Computed values

r²SCAN+U run on tetragonal MgTi2O4 in I41/a, tetragonal finished: thermal pressure coefficient along the a axis at 300 K = 2.6 MPa/K, compressive thermal stress along b per unit temperature rise in a fixed cell at 300 K = 2.6 MPa/K, temperature derivative of thermal pressure in the c direction at 300 K = 2.4 MPa/K